According to r2SCAN meta-GGA, Ti2Hf3As3 (space group P63/mcm, no. 193) has a 400–700 nm absorption cross section per volume of a sphere in water in the small-particle limit of 16 μm²/μm³ and a 700–1350 nm absorption cross section per volume of a sphere in water in the small-particle limit of 5.1 μm²/μm³.